Computed values

1. cubic Ru3Si (Fm-3m, cubic): PBEsol+DMFT Sommerfeld coefficient γ 30.856 mJ/(mol K²)
2. tetragonal Y4Ag3 (I4/mmm, tetragonal): DFT (r2SCAN) energy above the convex hull 70 meV/atom, cohesive energy 3.79 eV/atom, electronic DOS g(EF) 0.68 per eV per atom, bare Sommerfeld coefficient 11.13 mJ/(mol K²), crystallographic density Dx 6.32 g/cm3
3. monoclinic HfNF (P2_1/c, monoclinic): DFT (r2SCAN) heat capacity Cv at 50 K 10.5 J/(mol K), heat capacity Cv at 100 K 27.6 J/(mol K), heat capacity Cv at 200 K 47.7 J/(mol K), heat capacity Cv at 298 K 58.2 J/(mol K), heat capacity Cv at 600 K 69.6 J/(mol K), heat capacity Cv at 1000 K 72.9 J/(mol K)
4. orthorhombic TiMnP (Pnma, orthorhombic): DFT (r2SCAN) energy above the convex hull 0.0 meV/atom, cohesive energy 4.83 eV/atom, electronic DOS g(EF) 0.21 per eV per atom, bare Sommerfeld coefficient 1.50 mJ/(mol K²), crystallographic density Dx 5.73 g/cm3
5. hexagonal ordered V2Ge0.5Si0.5N (P-6m2, hexagonal): PBEsol+DMFT Sommerfeld coefficient γ 12.828 mJ/(mol K²)
6. antiperovskite Co3CuN: PBEsol+DMFT at 600 K with a fixed double counting relative DMFT spectral weight of the magnetic ions at the poorer gap edge (taken as 0 for no gap or a gap set by a wide band) 0.00 %, electronic heat capacity coefficient by DMFT 105.10 mJ/(mol K²)
7. monoclinic RbPd2Cl8 (C2/m, monoclinic): r2SCAN+rVV10 energy above the convex hull 61 meV/atom, cohesive energy 2.76 eV/atom, electronic DOS g(EF) 0.24 per eV per atom, bare Sommerfeld coefficient 6.3 mJ/(mol K²), crystallographic density Dx 3.69 g/cm3
8. YMgPd2 (Fm-3m): DFT (r2SCAN) energy above the convex hull 28 meV/atom, cohesive energy 4.30 eV/atom, electronic DOS g(EF) 0.48 per eV per atom, bare Sommerfeld coefficient 4.52 mJ/(mol K²), crystallographic density Dx 7.14 g/cm3